Calculated properties

At the r2SCAN level, GeS<sub>2</sub> in Fdd2, No. 43 shows a total magnetic moment of 0.00 μB/formula unit. According to PBEsol, VSn<sub>2</sub>PtSe<sub>8</sub> in P3m1, No. 156 (remark: another spin order may be lower) has a total magnetic moment of 1.27 μB/formula unit. At the r2SCAN level, NbZn2Ga in P4/mmm shows a total magnetic moment of 0.00 μB/formula unit. According to r2SCAN, Fe<sub>2</sub>CoSn in F-43m, No. 216 has a total magnetic moment of 6.4 μB/formula unit. According to r2SCAN+D4, HfI in P4/nmm, No. 129 has a total magnetic moment of 0.00 μB/formula unit. At the r2SCAN level, V<sub>14</sub>WRu in Cmmm, No. 65 shows a total magnetic moment of 0.00 μB/formula unit. At the r2SCAN+rVV10 level, LiAgO<sub>2</sub> in Cm, No. 8 shows a total magnetic moment of 0.00 μB/formula unit. At the r2SCAN+rVV10 level, Bi<sub>2</sub>MoO<sub>4</sub>(TeO<sub>3</sub>)<sub>2</sub> in C2/c, No. 15 shows a total magnetic moment of 0.00 μB/formula unit. At the r2SCAN level, Li<sub>2</sub>BaSnTe<sub>4</sub> in I-42m, No. 121 shows a total magnetic moment of 0.00 μB/formula unit. According to HSE06, SrZr(BO3)2 in R-3 has a total magnetic moment of 0.00 μB/formula unit. At the PBEsol level, Gd<sub>2</sub>O<sub>3</sub> in P6<sub>3</sub>/mmc, No. 194 (remark: another spin order may be lower) shows a total magnetic moment of 14.0 μB/formula unit. At the HSE06 level, MgZnO<sub>2</sub> in Pmc2<sub>1</sub>, No. 26 shows a total magnetic moment of 0.00 μB/formula unit. At the r2SCAN+rVV10 level, NaC<sub>2</sub>N<sub>3</sub> in Pnma, No. 62 shows a total magnetic moment of 0.00 μB/formula unit. At the r2SCAN+rVV10 level, W<sub>11</sub>MoO<sub>36</sub> in Pmmm, No. 47 shows a total magnetic moment of 0.00 μB/formula unit. At the r2SCAN+rVV10 level, Cs<sub>2</sub>PtS<sub>2</sub> in Immm, No. 71 shows a total magnetic moment of 0.00 μB/formula unit. According to r2SCANh, Fe<sub>2</sub>BP<sub>3</sub>O<sub>12</sub> in P6<sub>3</sub>/m, No. 176 (remark: in its own antiferromagnetic order) has a total magnetic moment of 0.00 μB/formula unit.